First-principles data

PET-OMat-S (machine-learned potential) run on Cl1 Cu1 I1 Na1 in No. 156 finished: unit-cell volume = 117.6 Å³, number of atoms in the cell = 4
r2SCAN run on Lu2 Ni2 Pb1 in No. 65 finished: unit-cell volume (10 atoms) = 196.5 Å³, volume per atom = 19.65 Å³